Simulation summary

crystal & space group & method & remark & result \\
\hline
InAl4P5 & I-4, no. 82 & r²SCAN+rVV10 & - & net moment 0.00 μB/formula unit \\
CsRb5BaSi8O20 & Cm, no. 8 & r2SCAN meta-GGA & - & total magnetic moment per formula unit 0.00 μB \\
La2MnRuO6 & P2_1/c, no. 14 & r2SCAN meta-GGA & the magnetic order is undecided & magnetic moment per formula unit 3.0 μB \\
CrTi6C4Al & P-6m2, no. 187 & r2SCAN meta-GGA & another spin order may be lower & total spin moment 2.35 μB/formula unit \\
Fe3Ir2Ni5 & P3m1 & v2-sregTM & another spin order may be lower & net magnetic moment per formula unit 11.27 μB \\
RbK3Nb3SbO12 & Cm, no. 8 & PBE0 & - & magnetic moment 0.00 μB per formula unit \\
ScTiRuRh & F-43m, no. 216 & r2SCAN meta-GGA & - & total magnetic moment 0.00 μB per formula unit \\
Na6TiCl8 & R-3m, no. 166 & r²SCAN+U & - & net moment per formula unit 2.00 μB \\
Sc2Mn4SiGeC2 & Amm2 & r²SCAN+rVV10 & another spin order may be lower & net moment per formula unit 6.83 μB \\
Ni4In & Imma & r²SCAN-L & another spin order may be lower & total magnetic moment 1.12 μB per formula unit \\
H7Si14C14O3 & R-3, no. 148 & r2SCAN meta-GGA & - & net magnetic moment 0.00 μB per formula unit \\
Co2TiGe & P6_3/mmc, no. 194 & r2SCAN meta-GGA & - & magnetic moment per formula unit 0.00 μB \\
Li2CuPb & F-43m & r2SCAN meta-GGA & - & magnetic moment 0.00 μB/formula unit \\
triclinic CuWO4 & - & r2SCAN meta-GGA & - & net moment 0.00 μB per formula unit \\
Mo7C2 & Cmcm, no. 63 & r2SCAN meta-GGA & - & net moment per formula unit 0.00 μB \\
Ru2Rh5Sn & P4/mmm, no. 123 & r2SCAN meta-GGA & - & magnetic moment 0.00 μB/formula unit \\